Simulation summary

1. AgH2OCl in Pmma: HSE06+BSE ground-state direct-exciton binding energy 0.565 eV
2. Rh$_8$Fe$_2$TiZrMg$_4$ in No. 139: DFT (r2SCAN) calculated bandgap energy 0.00 eV
3. elpasolite HoNaCs$_2$Cl$_6$: r2SCAN+rVV10 and r2SCAN frequency of the strongest IR mode 262 1/cm, IR intensity of the most intense mode 776 km/mol, combined IR intensity of all vibrational modes 1301 km/mol, highest polar longitudinal optical phonon frequency 296 1/cm
4. InLuO$_3$ in No. 185: DFT (r2SCAN) maximum longitudinal piezoelectric modulus e 0.09 C/m², maximum longitudinal piezoelectric strain coefficient 0.2 pC/N, largest piezoelectric shear constant d 0.2 pC/N, magnitude of d$_h$ 0.4 pC/N, maximum longitudinal piezoelectric voltage coefficient 2.1 mV m/N, largest squared electromechanical coupling coefficient for thickness vibration 0.0 %
5. NiCoMn$_6$ in No. 123: DFT (r2SCAN) EFG tensor eigenvalue V$_{zz}$ for Co -2.65 ×10²¹ V/m², asymmetry parameter of the electric field gradient at Co 0.30, Co quadrupolar coupling magnitude 26.9 MHz, position of the highest-frequency peak in the cobalt NQR spectrum 5.71 MHz, EFG tensor eigenvalue V$_{zz}$ for Ni -4.72 ×10²¹ V/m², asymmetry parameter of the electric field gradient at Ni 0.13
6. IrScCaO$_6$ in No. 163, at a temperature of 300 K: DFT (r2SCAN) lattice thermal conductivity (k$_L$) 4.6 W m-1 K-1, κ$_L$ (isotopically pure) 4.6 W m-1 K-1, polycrystalline lattice thermal conductivity (100 nm grain size) 3.1 W m-1 K-1, phonon thermal diffusivity D$_{ph}$ 1.9 mm²/s, constant-volume heat capacity 2.45 MJ/(m³ K), heat-capacity-weighted anharmonic phonon linewidth as a percentage of frequency 2.1
7. Fm-3m NdTe(100) on P-3m1 La2O3(0001): r2SCAN+rVV10 with HSE06 band edges (remark: this method failed a lab check: a barrier's change between two metals on one substrate; 4f levels left out) Φ$_{Bn}$ 0.917 eV, Φ$_{Bp}$ 4.36 eV
8. MoNaKO$_2$F$_4$ in No. 129: hybrid DFT (HSE06) calculated bandgap energy 3.35 eV
9. Sr2LaNbO6 in C2/m: r2SCAN + SOC spin splitting ΔE$_{VB}$ 0.00 meV, spin-splitting parameter α of the valence band 0.00 eV Å, spin splitting of the conduction band 0.00 meV, conduction-band spin-splitting coefficient α 0.00 eV Å
10. Ge$_5$S$_{50}$Te$_{45}$ glass: r2SCAN+rVV10 (remark: a learned potential made the glass) harmonic c$_V$ at 500 K 0.315 kJ/(kg K), harmonic c$_V$ at 600 K 0.317 kJ/(kg K)
11. Mo$_2$NaO$_4$F$_5$ in No. 5: HSE06+D3 cell volume per atom 15.3 A^3/atom
12. AlRu$_2$Y$_2$ in No. 71: DFT (r2SCAN) 4d-projected local density of states at the Fermi level per eV per yttrium atom 0.44, 4d-projected local density of states at the Fermi level per eV per ruthenium atom 0.92, 3p-projected local density of states at the Fermi level per eV per aluminum atom 0.22